Simulation summary

At the r²SCAN+rVV10 level, CsTlO (C2/m) shows a theoretical density of 7.13 g/cm³, an E_hull (compound itself excluded from the hull) of -98 meV per atom and an atomisation energy per atom of 3.13 eV/atom.
At the r²SCAN+U level, CaCrF4 (P-1) shows a theoretical density of 3.26 g/cm³.
At the r2SCAN level, CuNb₄N₅ (P-6m2) shows a theoretical density of 7.38 g/cm³, an E_hull (compound itself excluded from the hull) of 192 meV per atom, an atomisation energy per atom of 6.30 eV/atom and a Fermi-level density of states of 0.59 per eV per atom.
According to r2SCAN, CaCuN (P4/mmm) has a theoretical density of 4.26 g/cm³, an E_hull (compound itself excluded from the hull) of 90 meV per atom and a Fermi-level density of states of 0.149 per eV per atom.
According to r2SCAN, CoPd4 (I4/m) has a theoretical density of 11.15 g/cm³ and an atomisation energy per atom of 4.22 eV/atom.
At the r²SCAN+rVV10 level, Y2Hf4O5N4 (C2/m) shows a theoretical density of 9.14 g/cm³, an E_hull (compound itself excluded from the hull) of 83 meV per atom and an atomisation energy per atom of 7.51 eV/atom.
According to r2SCAN, NaTa(BO₃)₂ (R-3) has a theoretical density of 4.88 g/cm³, an E_hull (compound itself excluded from the hull) of 20 meV per atom and an atomisation energy per atom of 6.58 eV/atom.
According to r2SCAN, TlAtF₆ (R-3) has a theoretical density of 6.37 g/cm³ and an E_hull (compound itself excluded from the hull) of -65 meV per atom.